Formula; Symmetry; Functional; Width of the hyperbolic frequency range [eV]; Average interband ε₂ between 800 and 2500 nm
Y2AgIn8; P4/mmm; r²SCAN; 0.00; 52
monoclinic La4AsPSe2; P2/m, monoclinic; r2SCAN+rVV10; 0.00; 1.7
rhombohedral Ir2AuIn4 intermetallic; R-3m, rhombohedral; r²SCAN; 0.00; 37
hexagonal terbium copper silicide TbCuSi; P63/mmc, hexagonal; r²SCAN; 0.18; 31